ordered Si0.5Ge0.5 [P2_1/m] / hybrid DFT (HSE06) / d_min (non-H atoms only): 2.367 angstrom